Simulation summary

According to r²SCAN, a disordered solid solution of MgSi0.625Ge0.375N2 (space group No. 33) has a mixing energy of 6.3 meV/atom, an interaction parameter of 0.108 eV per shared site, a density of 3.66 g/cm³ and a volume above Vegard's law of 0.0 %.